First-principles data

- Zn6Te4SSe (P-4m2): DFT-LDA unit cell volume 298.0 Å³, number of formula units Z 1, volume per atom 24.84 Å³
- TaKF6 (Fm-3m): DFT (PBEsol) unit cell volume (Z = 4) 749.7 Å³
- Sr2CaTe3 (P-3m1): SCAN unit cell volume 215.3 Å³, number of formula units Z 1
- FeMnYGe2 (F222): DFT (PBEsol) unit cell volume (20 atoms) 316.4 Å³
- TiSSe (P6_3mc): optB88-vdW unit cell volume (6 atoms) 126.8 Å³, volume per atom 21.13 Å³
- Rb2PbPu3O12 (P-1): r2SCAN+U unit cell volume 304.9 Å³, number of formula units Z 1
- La2AsTe (Pmmn): HSE03 unit cell volume 253.3 Å³, number of atoms in the cell 8, volume per atom 31.66 Å³
- PdCaC3 (P6/mmm): DFT (r2SCAN) unit cell volume (Z = 2) 137.4 Å³, volume per atom 13.74 Å³